Computed values

crystal  space group  theory  result  experiment
monoclinic UNpO5  C2/c, No. 15  r2SCAN+U  energy above the ground-state hull 42 meV/atom; crystal density 8.16 g/cm³  -
trigonal Ba6RhAu  P-31c, No. 163  r2SCAN  energy above the ground-state hull 8 meV/atom; cohesive energy 2.97 eV per atom; crystal density 4.61 g/cm³; heat of formation with spin-orbit effects included -0.328 eV per atom  -
monoclinic Li2ScNpCl8  P2/m, No. 10  r2SCAN+rVV10  energy above the ground-state hull 72 meV/atom; cohesive energy 4.22 eV per atom; crystal density 3.36 g/cm³; heat of formation with spin-orbit effects included -2.294 eV per atom  -
monoclinic NaPb2BiCl8  P2/m, No. 10  r2SCAN+rVV10  energy above the ground-state hull 46 meV/atom; cohesive energy 3.15 eV per atom; crystal density 4.31 g/cm³; heat of formation with spin-orbit effects included -1.365 eV per atom  -
Ac2SnBr8  C2/m  r2SCAN+rVV10  energy above the ground-state hull 60 meV/atom; cohesive energy 4.00 eV per atom; crystal density 5.40 g/cm³; heat of formation with spin-orbit effects included -1.899 eV per atom  -
tetragonal Sb2OS2  P4/nmm, No. 129  r2SCAN+rVV10  energy above the ground-state hull 69 meV/atom; cohesive energy 3.55 eV per atom; crystal density 5.40 g/cm³; heat of formation with spin-orbit effects included -0.618 eV per atom  Sb2OS2 (kermesite, P-1): density = 4.68 g/cm³ (specific gravity)
rhombohedral Ra2BiTaO6  R-3, No. 148  r2SCAN  energy above the ground-state hull 0.0 meV/atom; cohesive energy 5.73 eV per atom; crystal density 9.54 g/cm³; heat of formation with spin-orbit effects included -2.657 eV per atom  -
tetragonal RbK2SeF  P4/mmm, No. 123  r2SCAN+rVV10  energy above the ground-state hull 15 meV/atom; cohesive energy 3.21 eV per atom; crystal density 3.17 g/cm³  -